DFT results

Q: What does TASK give for Cl_{O} (site 1 of 3) in Co1 O6 Re1 Sr2 (P2_1/c, no. 14) (1 in 24) (remark: not the ground state; doubtful)?
A: The total spin magnetic moment of the cell is 13 Bohr magnetons and the maximum local spin moment is 2.749 Bohr magnetons.

Task: estimate the DFT-LDA result for Ir substituting for Si in SrSiO3 (Pm-3m) (1 in 8).
Answer: total spin magnetic moment of the cell 0.999 Bohr magnetons

Task: estimate the DFT (PBEsol) result for Si substituting for P in Ba2AuP (R3m) (1 in 7).
Answer: total spin magnetic moment of the cell 1 Bohr magnetons and maximum local spin moment 0.138 Bohr magnetons

Q: What does DFT (PBEsol) give for a neutral H interstitial in La2Y3LuO9 (P3m1) (45-atom cell)?
A: The total spin magnetic moment of the cell is 1 Bohr magnetons and the maximum local spin moment is 0.085 Bohr magnetons.

Task: estimate the MS-PBEl result for neutral In_{Se} (3-fold site) in In1 Se2 Y1 (R3m, no. 160) (28-atom cell) (remark: doubtful: the moment doesn't fit the electron count, so bands are partly filled on this k-mesh).
Answer: total spin magnetic moment of the cell 0.556 Bohr magnetons and maximum local spin moment 0.047 Bohr magnetons

Q: What does DFT (PBEsol) give for N_{O} (site 1 of 2) in Na5 Np1 O6 (C2/m, no. 12) (1 in 18)?
A: The total spin magnetic moment of the cell is 1 Bohr magnetons and the maximum local spin moment is 0.310 Bohr magnetons.

Q: What does DFT-LDA give for O substituting for P (site 4 of 7) in In4Al3P7 (R3m) (1 in 21) (remark: doubtful: the moment doesn't fit the electron count, so bands are partly filled on this k-mesh)?
A: The total spin magnetic moment of the cell is 0.740 Bohr magnetons and the maximum local spin moment is 0.116 Bohr magnetons.

Task: estimate the rVV10 result for a neutral Sb vacancy (site 1 of 2) in Sb2SnSe5 (P1) (32-atom cell).
Answer: total spin magnetic moment of the cell 1 Bohr magnetons and maximum local spin moment 0.211 Bohr magnetons

Q: What does DFT-LDA give for Ga_{Te} in S4 Sn1 Te1 (Pmn2_1, no. 31) (1 in 4) (remark: doubtful)?
A: The total spin magnetic moment of the cell is 0.000 Bohr magnetons and the maximum local spin moment is 0.000 Bohr magnetons.

Task: estimate the HSE06 hybrid DFT result for Cu_{Hg} (next to 2 Se and 2 Te) in ordered Cd0.6Hg0.4Se0.8Te0.2 (P1, no. 1) (1 in 6) (remark: doubtful).
Answer: total spin magnetic moment of the cell 0.500 Bohr magnetons and maximum local spin moment 0.136 Bohr magnetons

Task: estimate the r2SCAN meta-GGA result for Bi_{Hf} (site 2 of 2) in Hf1 O4 Sn1 (Pmmm, no. 47) (1 in 4) (remark: doubtful).
Answer: total spin magnetic moment of the cell 0.500 Bohr magnetons and maximum local spin moment 0.087 Bohr magnetons

Q: What does DFT (PBEsol) give for a neutral Y vacancy in YSeF (P4/nmm) (24-atom cell) (remark: doubtful)?
A: The total spin magnetic moment of the cell is 0.108 Bohr magnetons and the maximum local spin moment is 0.034 Bohr magnetons.

Task: estimate the r2SCAN+rVV10 result for neutral N_{C} in C6 Mn2 N6 Ru1 (P-31m, no. 162) (30-atom cell).
Answer: total spin magnetic moment of the cell 1 Bohr magnetons and maximum local spin moment 4.416 Bohr magnetons

Q: What does r2SCAN meta-GGA give for a neutral Br vacancy in Li6PO5Br (F-43m) (52-atom cell)?
A: The total spin magnetic moment of the cell is 1 Bohr magnetons and the maximum local spin moment is 0.012 Bohr magnetons.

Task: estimate the r2SCAN+rVV10 result for neutral Ti_{Sr} in O6 Pb1 Sr1 Ti2 (C2/m, no. 12) (40-atom cell) (remark: doubtful: the moment doesn't fit the electron count, so bands are partly filled on this k-mesh).
Answer: total spin magnetic moment of the cell 1.831 Bohr magnetons and maximum local spin moment 0.458 Bohr magnetons

Task: estimate the r2SCAN meta-GGA result for Ni_{Au} (site 2 of 2) in Au3 Mo1 Pd12 (P4/mmm, no. 123) (1 in 6) (remark: doubtful).
Answer: total spin magnetic moment of the cell 2.888 Bohr magnetons

Task: estimate the WC result for Bi_{Mg} in α-PbO2-type magnesium fluoride (1 in 8).
Answer: total spin magnetic moment of the cell 1 Bohr magnetons and maximum local spin moment 0.642 Bohr magnetons

Task: estimate the r2SCAN+rVV10 result for neutral V_{Mg} (next to 4 S) in ordered Mg0.5Cd0.5S0.75Se0.25 (Cm, no. 8) (32-atom cell).
Answer: total spin magnetic moment of the cell 1.94 Bohr magnetons and maximum local spin moment 0.354 Bohr magnetons

Task: estimate the r2SCAN meta-GGA result for Ni_{Ir} in H6 Ir1 Na1 Pb1 (F-43m, no. 216) (1 in 4) (remark: doubtful: the moment doesn't fit the electron count, so bands are partly filled on this k-mesh).
Answer: total spin magnetic moment of the cell 0.852 Bohr magnetons and maximum local spin moment 0.357 Bohr magnetons

Q: What does r2SCAN meta-GGA give for Cd_{In} (site 3 of 3) in Al1 Ga3 In3 P7 (R3m, no. 160) (1 in 9) (remark: doubtful: the moment doesn't fit the electron count, so bands are partly filled on this k-mesh)?
A: The total spin magnetic moment of the cell is 0.547 Bohr magnetons and the maximum local spin moment is 0.058 Bohr magnetons.

Q: What does r2SCAN meta-GGA give for Hg_{Ga} in D03 Fe3Ga (25% Hg)?
A: The total spin magnetic moment of the cell is 31.74 Bohr magnetons and the maximum local spin moment is 2.819 Bohr magnetons.

Q: What does r2SCAN+D3(BJ)-ATM give for Br substituting for O (next to 1 Ti) in Ruddlesden-Popper Sr2TiO4 (I4/mmm) (1 in 20) (remark: doubtful)?
A: The total spin magnetic moment of the cell is 0.111 Bohr magnetons and the maximum local spin moment is 0.018 Bohr magnetons.

Task: estimate the DFT (PBEsol) result for Hg_{Na} in ordered Cs0.5K0.5NaTe (C2/m, no. 12) (1 in 8) (remark: doubtful: the moment doesn't fit the electron count, so bands are partly filled on this k-mesh).
Answer: total spin magnetic moment of the cell 0.554 Bohr magnetons and maximum local spin moment 0.098 Bohr magnetons

Q: What does HSE06 hybrid DFT give for neutral Sb_{Ag} in Ag1 Fr3 K2 Sb2 (R-3m, no. 166) (32-atom cell)?
A: The total spin magnetic moment of the cell is 2 Bohr magnetons and the maximum local spin moment is 0.507 Bohr magnetons.

Q: What does r2SCAN+D3(BJ) give for neutral v_{Br} (1-fold site) in Br2 N3 S2 V1 (P-1, no. 2) (32-atom cell)?
A: The total spin magnetic moment of the cell is 1 Bohr magnetons.

Q: What does r2SCAN meta-GGA give for neutral V_{Cd} in ordered Cd0.25Hg0.25Zn0.5S (P-42m, no. 111) (32-atom cell) (remark: doubtful: the moment doesn't fit the electron count, so bands are partly filled on this k-mesh)?
A: The total spin magnetic moment of the cell is 1.195 Bohr magnetons and the maximum local spin moment is 0.140 Bohr magnetons.

Q: What does r2SCAN+D3(BJ) give for neutral V_{K} in Ba1 Cu1 K2 N6 O12 (Fmmm, no. 69) (44-atom cell)?
A: The total spin magnetic moment of the cell is 3 Bohr magnetons and the maximum local spin moment is 0.655 Bohr magnetons.

Task: estimate the rMGGAC result for a neutral Sb vacancy (site 2 of 2) in Al5P2Sb3 (Imm2) (30-atom cell).
Answer: total spin magnetic moment of the cell 1 Bohr magnetons and maximum local spin moment 0.098 Bohr magnetons

Q: What does DFT-LDA give for Ge_{Bi} in Bi1 Ga1 O3 (Pmc2_1, no. 26) (1 in 6)?
A: The total spin magnetic moment of the cell is 0.976 Bohr magnetons and the maximum local spin moment is 0.528 Bohr magnetons.

Q: What does r2SCAN meta-GGA give for neutral V_{Mg} in Ca1 Mg2 S3 (Immm, no. 71) (30-atom cell) (remark: doubtful: the moment doesn't fit the electron count, so bands are partly filled on this k-mesh)?
A: The total spin magnetic moment of the cell is 1.482 Bohr magnetons and the maximum local spin moment is 0.229 Bohr magnetons.

Task: estimate the r2SCAN meta-GGA result for a neutral Sn vacancy in Zn3Sn2O7 (Cmc21) (48-atom cell).
Answer: total spin magnetic moment of the cell 4 Bohr magnetons and maximum local spin moment 0.688 Bohr magnetons

Q: What does vdW-DF-cx give for neutral V_{Nb} in Br1 Cl2 Nb1 O1 (C2, no. 5) (30-atom cell)?
A: The total spin magnetic moment of the cell is 1 Bohr magnetons and the maximum local spin moment is 0.542 Bohr magnetons.